CuMgPtO4 [Imma] was studied in r2SCAN, where its percentage change in lattice constant a for a volume change of 1% equals 0.48, its axial strain ε_b (%) at a volume strain of 1% equals 0.27 and its Δc/c (%) per 1% ΔV/V equals 0.25.
Within HSE06, Al3Rh3Co2 [P4/mmm] is found to have a calculated band gap of 0.0 eV.
A neutral Pt-on-Mo antisite defect (site 3 of 3) in AlPtRuMo5 [Pmm2] (32-atom supercell, referenced to the pure elements) was studied in HSE06 (remark: doubtful: it includes the strain energy of another functional's geometry), where its energy of formation equals 0.9 eV.
NiPt2Co [P2/m] was studied in HSE12, where its lowest zone-centre optic mode frequency (negative when imaginary) equals 101.5 cm-1.
RbSeO2F [P2_1/m] was studied in HSE06, where its unit-cell parameter a equals 4.659 Å, its lattice parameter b equals 6.332 Å, its lattice parameter c equals 7.599 Å, its ρ equals 3.352 g/cm^3, its average nearest-neighbor distance ⟨d_NN⟩ equals 1.951 Å and its interaxial angle β in the conventional cell equals 107.8 °.
Within r2SCAN+rVV10, P-6m2 WN(10-10) on P21/c LaVO4(011) (remark: this method failed a lab check: work of separation) is found to have a work of separation of 0.67 J/m².
Within r2SCAN, RhCoFe2 [P4/mmm] is found to have a d ln μ/d ln V of the magnetic moment μ of 0.39 and a B of 203 GPa.
Within r2SCAN shifted to the HSE06 gap, Ga2SeS2 [Cc] is found to have an index of refraction at 20° to the a-axis for a wavelength of 589 nm of 2.54, a RI at 589 nm (along b) of 2.56 and a 589 nm refractive index for polarization 51° off the c-axis of 2.58.